1. Zr3Ni3PdAs4 in Pm: DFT-r2SCAN C46 -0.1 GPa
2. Al2S2Te in I41md: DFT-r2SCAN calculated energy gap 3.11 eV
3. Tl₃Cd₂F₇ in I4/mmm: r2SCAN shifted to the HSE06 gap absorption threshold for vertical transitions at α = 1 μm⁻¹ 5.00 eV, calculated absorption onset relative to the band gap 0.00 eV, absorption threshold for vertical transitions at α = 10 μm⁻¹ 5.38 eV, α_direct at λ = 589 nm 0.00 per μm, ideal solar cell efficiency for a 0.5 μm thick absorber with direct absorption only 0.0 %
4. SbO(AsO₄) in C2/c, holes: r2SCAN+SOC maximum power factor divided by relaxation time at room temperature 14 ×10¹⁰ W/(m K² s), maximum power factor divided by relaxation time at 600 K 16 ×10¹⁰ W/(m K² s), maximum power factor divided by relaxation time at 900 K 16 ×10¹⁰ W/(m K² s)
5. GaAs0.125Sb0.875/AlSb on InAs(001): HSE06+SOC conduction band offset of the second layer with respect to the first layer 0.535 eV, valence band offset of the first layer with respect to the second layer 0.398 eV, calculated band gap Eg of the first layer 0.487 eV, calculated band gap Eg of the second layer 1.419 eV
6. Hf₃Fe₂Ag in P4/mmm: DFT-r2SCAN Vzz at the Fe nucleus 0.84 ×10²¹ V/m², (Vxx − Vyy)/Vzz at the Fe site 0.00, Vzz at the Ag nucleus -5.35 ×10²¹ V/m², (Vxx − Vyy)/Vzz at the Ag site 0.00
7. LaCu₂Ga₂ in I4/mmm: DFT-r2SCAN C11 166 GPa, C13 72.7 GPa, C33 118 GPa, C66 36.0 GPa
8. SrZnO₂ in Cmcm: RPA@r2SCAN E_form -2.38 eV per atom
9. Sr₂Au₃Ge in R3̄m, biaxially strained by +1.5% in the (0001) plane: DFT-HSE06 minimum optical phonon frequency ω_min at the Γ point (imaginary modes negative) 33.92 cm^-1
10. Pb₂SnSSe₂ in I4mm: DFT-r2SCAN atomic volume 28.2 A^3/atom
11. C₆H₆O₄ in P2₁/m: r2SCAN+rVV10 E_form -0.32 eV per atom
12. Bi₂MgCrO₆ in P1̄: r2SCAN+U net magnetization 0.20 T, spin polarization at EF 100 %
13. Ta4Sn8Pt4PSe31 in P3m1: DFT-r2SCAN D(E) averaged from about 0.4 eV below to about 0.4 eV above EF 0.246 states/eV per atom
14. Fm-3m Cu(111) on P-3m1 CaCd2P2(0001): r2SCAN+rVV10 shortest interatomic distance across the interface 2.49 Å, interface dipole 1.41 eV
15. Ca₈P₂N₃ in C2/m: DFT-r2SCAN C46 -0.5 GPa
16. Mn2NiPt9 in P4/mmm: r2SCAN+SOC spin magnetization 0.74 T